Simulation summary

At the r2SCAN+SOC level, electrons in Na3RuH7 in P42/mnm shows a Seebeck coefficient at 600 K (doping 1e+18 per cm³) of -630 μV/K, a Seebeck coefficient at 600 K (doping 1e+19 per cm³) of -432 μV/K, a Seebeck coefficient at 600 K (doping 1e+20 per cm³) of -237 μV/K and a Seebeck coefficient at 600 K (doping 1e+21 per cm³) of -78 μV/K.
According to r2SCAN+SOC, free carriers (electrons) in monoclinic BaPd(PO<sub>4</sub>)<sub>2</sub> in C2/m (remark: The undoped crystal's own electrons and holes change the coefficient by 10 μV/K or more up to 10¹⁸ per cm³ at 900 K, and the second set's often at heavier doping and lower temperature too. Those values hang on the gap, and on giving electrons and holes the same relaxation time. r2SCAN usually makes a gap too narrow. HSE06 gives these bands a gap of 2.62 eV) has a Seebeck coefficient at 600 K (doping 1e+18 per cm³) of -756 μV/K, a Seebeck coefficient at 600 K (doping 1e+19 per cm³) of -557 μV/K, a Seebeck coefficient at 600 K (doping 1e+20 per cm³) of -359 μV/K and a Seebeck coefficient at 600 K (doping 1e+21 per cm³) of -165 μV/K.